Simulation summary

Formula & Space group & Theory & Optical absorption per unit volume of a small spherical particle in water between 400 and 700 nm [μm²/μm³] & Optical absorption per unit volume of a small spherical particle in water between 700 and 1350 nm [μm²/μm³] \\
\hline
CaCo4Sn2Ge4 & I-42m & DFT (r2SCAN) & 9.7 & 2.4 \\
ScPt5Ga & P4/mmm & DFT (r2SCAN) & 8.4 & 4.6 \\
Ba$_{2}$AgIn$_{4}$Ga$_{3}$ & P-4m2 & DFT (r2SCAN) & 14 & 5.4 \\
Rh$_{5}$Ge$_{2}$As & Pbam & DFT (r2SCAN) & 14 & 4.4 \\
La$_{3}$Mg$_{2}$Pt$_{3}$ & P6$_{3}$/mcm & DFT (r2SCAN) & 22 & 5.4 \\
Ca2Pt3ZnSi4 & P-4m2 & DFT (r2SCAN) & 28 & 5.5 \\
SrCaAg$_{2}$Bi$_{2}$ & P-3m1 & r²SCAN+rVV10 & 11 & 1.8 \\
La$_{4}$AgIn$_{12}$ & Im-3m & DFT (r2SCAN) & 17 & 3.1 \\